formula; symmetry; system; functional; remark; result
CaGa2Te4; #66; absolute temperature 300 K; r2SCAN+rVV10; -; "lattice thermal conductivity 1.5 W/(m K); isotopically pure lattice thermal conductivity 1.5 W/(m K); lattice thermal conductivity in 100 nm grains 1.1 W/(m K); lattice thermal diffusivity 1.1 mm²/s; isochoric heat capacity 1.29 MJ/(m³ K); heat capacity weighted anharmonic linewidth percent of frequency 2.5"
La2Ti2O7; P21; -; r2SCAN+D3(BJ); -; electron effective mass 1.51 electron masses
Sr2HfAlO6; #225; -; PBEsol; -; formation energy -3.0 eV per atom
chalcopyrite ZnSiSb2; -; Sb monovacancy; r2SCAN+rVV10 with HSE06 band edges; -; "unpaired electrons (charge -1) 0.00; unpaired electrons (charge -2) 1; unpaired electrons (charge -3) 0.00"
Tb2MgS4; #36; -; r2SCAN; 4f moments left out; magnetic moment 0.0 μB per atom
BaTiBi3; P63/mmc; (10-10) surface, 19.5 Å film; BEEF-vdW; doubtful: it includes the strain energy of another functional's geometry; surface energy 0.3 J/m²
NbPt2Cu; #123; -; PBEsol; -; resistivity times mean free path, ρλ (along c) 4.988 10⁻¹⁶ Ω m²
Ag4OF; #10; -; r2SCAN; -; volume 14 Å³ per atom
cubic CdSe(110)/monoclinic ScTaO4(110); -; -; r2SCAN+rVV10; -; "work of separation 0.416 J/m²; shortest distance across 2.28 Å; interface dipole 0.442 eV"
Rb2Ca3Si4Te4O24; #148; -; r2SCAN+rVV10; -; "shear modulus 64 GPa; Young's modulus 160 GPa"
Sn2TeSe3; #6; absolute temperature 600 K; r2SCAN+rVV10; -; "median speed (heat carriers along the best direction) 1.9 km/s; median lifetime (heat carriers along the best direction) 5.2 ps"
Cd3Zn2SeTe4; #160; -; PBEsol; -; electron effective mass 0.06 electron masses
Ca4Pt2FeNiN2; #139; biaxial ε_∥ = -0.8%, (001) plane; PBEsol; without LO-TO splitting; highest zone-center phonon 862 cm⁻¹
Ni2Pt3; #213; -; r2SCAN; -; magnetic moment 0.6 μB per atom
Cs2Sr(CO3)2; R-3m; -; r2SCAN; -; "mean Bader charge (Cs) 0.87 e; mean Bader charge (Sr) 1.70 e; mean Bader charge (C) 2.34 e; mean Bader charge (O) -1.35 e"
Na3Zn2NiF9; #164; -; r2SCAN+U; -; electron effective mass 0.51 electron masses